Computed values

formula	symmetry	method	remark	total magnetic moment [μB/formula unit]
LiSb2	P4/mmm, tetragonal	r²SCAN	-	0.00
Ti4WCu3	P4/mmm	r²SCAN	another spin order may be lower	2.41
ZrTaTi2V2Ru2	P-4m2, tetragonal	MS-PBEl	-	0.00
C12H20N2NiO12	P-1, triclinic	r2SCAN+U+rVV10	-	2.00
VPtGa	P21/m, monoclinic	r²SCAN	-	0.00
Sn7Te3S10Cl8	P1, triclinic	r2SCAN+rVV10	-	0.00
Fe2S3	P-4	r²SCAN	-	0.00
NaCr2OF5	Pmc21	r2SCAN+U	-	0.00
Li2MgPt3O8	R-3m, rhombohedral	r²SCAN	-	0.00
V6Fe5Ni	Immm	r²SCAN	-	1.15
ZnInSnN3	Cc, monoclinic	r2SCAN+rVV10	-	0.00
Ag2Hg9Sb4I8	P-4, tetragonal	r²SCAN	-	0.00
full-Heusler VRu2Si	-	HSE	not the ground state	1.00
TbBO3	R-3c	r²SCAN	4f moments left out	0.00
Ca5Y2S8	Immm, orthorhombic	r²SCAN	-	0.00
GaS (gallium monosulfide)	C2/m, monoclinic	r2SCAN+rVV10	-	0.00